Calculated properties

* MgFeO2 (R-3m), temperature: 300, grain: 20: Boltzmann equation in PET-OMat, on a structure that the potential relaxed and DFT didn't mean lattice thermal conductivity in grains of 20 nm at 300 K by the Boltzmann equation in a learned potential 5.48 W/(m K)